Task: estimate the DFT (r2SCAN) result for RhPdPtSn [Pmmm].
Answer: Sn 5s orbital occupancy per atom 1.4, Sn 5s-band center vs. EF (occupied states) -7.75 eV, Sn 5p orbital occupancy per atom 2.5 and Sn 5p-band center vs. EF (occupied states) -4.50 eV

Task: estimate the DFT (r2SCAN) result for Ag₃Mo₃O₉(AsO₄) [P1̄, triclinic].
Answer: As 4p orbital occupancy per atom 1.2, occupied As 4p band centre relative to the VBM -5.76 eV, O 2p orbital occupancy per atom 4.8 and occupied O 2p band centre relative to the VBM -3.65 eV

Task: estimate the r2SCAN+rVV10 result for Ba2In3PaTe6 [C2/m].
Answer: Ba 5p orbital occupancy per atom 6.0, occupied Ba 5p band centre relative to the VBM -13.60 eV, In 5s orbital occupancy per atom 1.9, occupied In 5s band centre relative to the VBM -3.36 eV, In 5p orbital occupancy per atom 1.2 and Pa 6d orbital occupancy per atom 3.0

Q: What does DFT (r2SCAN) give for La₂Pt₃Zn₄In [P4̄m2, tetragonal]?
A: The Zn 3d orbital occupancy per atom is 10, the Zn 3d-band center vs. EF (occupied states) is -7.44 eV, the In 5s orbital occupancy per atom is 1.4, the In 5s-band center vs. EF (occupied states) is -6.08 eV, the In 5p orbital occupancy per atom is 2.7 and the In 5p-band center vs. EF (occupied states) is -3.07 eV.

Q: What does DFT (r2SCAN) give for Sm₂OSeF₂ [P6₃/m, hexagonal]?
A: The F 2p orbital occupancy per atom is 5.6 and the occupied F 2p band centre relative to the VBM is -5.45 eV.

Task: estimate the DFT (r2SCAN) result for Ag₄BiF₁₀ [I4/m, tetragonal].
Answer: Ag 4d orbital occupancy per atom 9.5, Ag 4d-band center vs. EF (occupied states) -1.97 eV, Bi 6s orbital occupancy per atom 1.9, Bi 6s-band center vs. EF (occupied states) -7.37 eV, Bi 6p orbital occupancy per atom 0.9 and Bi 6p-band center vs. EF (occupied states) -4.48 eV

Task: estimate the DFT (r2SCAN) result for La₄Cu₃O₄S₄ [I4̄2m, tetragonal].
Answer: O 2p orbital occupancy per atom 4.6, O 2p-band center vs. EF (occupied states) -2.96 eV, S 3p orbital occupancy per atom 4.8 and S 3p-band center vs. EF (occupied states) -3.02 eV

Q: What does r2SCAN+U+rVV10 give for MnSb2F12 [P-1]?
A: The F 2p orbital occupancy per atom is 5.6 and the occupied F 2p band centre relative to the VBM is -3.55 eV.

Task: estimate the DFT (r2SCAN) result for Sr₂BiOsO₆ [C2/m, monoclinic].
Answer: O 2p orbital occupancy per atom 5.1 and occupied O 2p band centre relative to the VBM -3.52 eV

Task: estimate the r2SCAN+U result for Rb2NaCeF6 [I4/m].
Answer: Rb 4p orbital occupancy per atom 6.0, occupied Rb 4p band centre relative to the VBM -11.74 eV, Ce 5d orbital occupancy per atom 1.0, occupied Ce 5d band centre relative to the VBM -5.99 eV, Ce 4f orbital occupancy per atom 1.2 and occupied Ce 4f band centre relative to the VBM -0.54 eV

Q: What does r2SCAN+rVV10 give for Nb3ICl7 [P3m1]?
A: The Nb 4d orbital occupancy per atom is 3.8, the occupied Nb 4d band centre relative to the VBM is -3.31 eV, the I 5p orbital occupancy per atom is 4.8, the occupied I 5p band centre relative to the VBM is -4.44 eV, the Cl 3p orbital occupancy per atom is 5.3 and the occupied Cl 3p band centre relative to the VBM is -4.91 eV.

Q: What does DFT (r2SCAN) give for CsMoO₃(IO₃) [Pna2₁, orthorhombic]?
A: The Cs 5p orbital occupancy per atom is 6.0, the occupied Cs 5p band centre relative to the VBM is -5.69 eV, the Mo 4d orbital occupancy per atom is 3.4, the occupied Mo 4d band centre relative to the VBM is -3.87 eV, the I 5p orbital occupancy per atom is 2.2 and the occupied I 5p band centre relative to the VBM is -4.90 eV.

Q: What does r2SCAN+U give for CaAgCu₂Cl₆ [P1̄, triclinic]?
A: The Ag 4d orbital occupancy per atom is 9.9, the occupied Ag 4d band centre relative to the VBM is -2.01 eV, the Cu 3d orbital occupancy per atom is 9.6, the occupied Cu 3d band centre relative to the VBM is -2.19 eV, the Cl 3p orbital occupancy per atom is 5.6 and the occupied Cl 3p band centre relative to the VBM is -2.84 eV.

Task: estimate the r2SCAN+U result for Sr₂CoO₂Cl₂ [I4/mmm, tetragonal].
Answer: Co 3d orbital occupancy per atom 7.2, occupied Co 3d band centre relative to the VBM -2.92 eV, O 2p orbital occupancy per atom 5.3, occupied O 2p band centre relative to the VBM -2.57 eV, Cl 3p orbital occupancy per atom 5.7 and occupied Cl 3p band centre relative to the VBM -4.01 eV

Q: What does DFT (r2SCAN) give for HfZr₂RhAu₂Al₃ [Amm2, orthorhombic]?
A: The Au 5d orbital occupancy per atom is 9.4, the Au 5d-band center vs. EF (occupied states) is -5.70 eV, the Al 3p orbital occupancy per atom is 2.5 and the Al 3p-band center vs. EF (occupied states) is -3.11 eV.

Q: What does r2SCAN+U give for VWO₄ [Pna2₁, orthorhombic]?
A: The V 3d orbital occupancy per atom is 3.1, the occupied V 3d band centre relative to the VBM is -3.03 eV, the W 5d orbital occupancy per atom is 3.2, the occupied W 5d band centre relative to the VBM is -5.61 eV, the O 2p orbital occupancy per atom is 4.9 and the occupied O 2p band centre relative to the VBM is -5.24 eV.

Task: estimate the DFT (r2SCAN) result for CaPd₇Sb₂ [I4/mmm, tetragonal].
Answer: Pd 4d orbital occupancy per atom 9.4, Pd 4d-band center vs. EF (occupied states) -2.97 eV, Sb 5s orbital occupancy per atom 1.6, Sb 5s-band center vs. EF (occupied states) -10.31 eV, Sb 5p orbital occupancy per atom 3.3 and Sb 5p-band center vs. EF (occupied states) -4.31 eV

Q: What does DFT (r2SCAN) give for LaTiTaIr2 [I-4m2]?
A: The La 5d orbital occupancy per atom is 2.2, the La 5d-band center vs. EF (occupied states) is -2.39 eV, the La 4f orbital occupancy per atom is 0.2, the La 4f-band center vs. EF (occupied states) is -2.10 eV, the Ti 3d orbital occupancy per atom is 2.8 and the Ti 3d-band center vs. EF (occupied states) is -2.29 eV.

Q: What does DFT (r2SCAN) give for Sc5MoRu6 [Immm]?
A: The Sc 3d orbital occupancy per atom is 1.8, the Sc 3d-band center vs. EF (occupied states) is -1.94 eV, the Mo 4d orbital occupancy per atom is 5.0, the Mo 4d-band center vs. EF (occupied states) is -3.07 eV, the Ru 4d orbital occupancy per atom is 7.5 and the Ru 4d-band center vs. EF (occupied states) is -2.02 eV.

Q: What does DFT (r2SCAN) give for Hf₆PdSe₂ [P6̄2m, hexagonal]?
A: The Hf 5d orbital occupancy per atom is 3.1, the Hf 5d-band center vs. EF (occupied states) is -2.30 eV, the Pd 4d orbital occupancy per atom is 9.0, the Pd 4d-band center vs. EF (occupied states) is -4.76 eV, the Se 4p orbital occupancy per atom is 4.3 and the Se 4p-band center vs. EF (occupied states) is -6.03 eV.

Task: estimate the DFT (r2SCAN) result for La₂Fe₅Si₄ [Fmmm, orthorhombic].
Answer: La 5d orbital occupancy per atom 2.4, La 5d-band center vs. EF (occupied states) -2.51 eV, La 4f orbital occupancy per atom 0.2, La 4f-band center vs. EF (occupied states) -1.93 eV, Fe 3d orbital occupancy per atom 6.8 and Fe 3d-band center vs. EF (occupied states) -2.59 eV

Q: What does DFT (r2SCAN) give for EuTiO₃Cl [C2/m, monoclinic]?
A: The O 2p orbital occupancy per atom is 4.8, the occupied O 2p band centre relative to the VBM is -2.22 eV, the Cl 3p orbital occupancy per atom is 5.4 and the occupied Cl 3p band centre relative to the VBM is -2.07 eV.

Task: estimate the DFT (r2SCAN) result for RbAsH₂ [Pmmn, orthorhombic].
Answer: Rb 4p orbital occupancy per atom 6.0, occupied Rb 4p band centre relative to the VBM -11.44 eV, As 4s orbital occupancy per atom 1.6, occupied As 4s band centre relative to the VBM -10.10 eV, As 4p orbital occupancy per atom 4.0 and occupied As 4p band centre relative to the VBM -2.26 eV

Task: estimate the DFT (r2SCAN) result for Tl2Ni3PtS6 [P-3m1].
Answer: Tl 6s orbital occupancy per atom 1.9, occupied Tl 6s band centre relative to the VBM -4.99 eV, Tl 6p orbital occupancy per atom 1.0, Ni 3d orbital occupancy per atom 8.7, occupied Ni 3d band centre relative to the VBM -1.68 eV and Pt 5d orbital occupancy per atom 8.2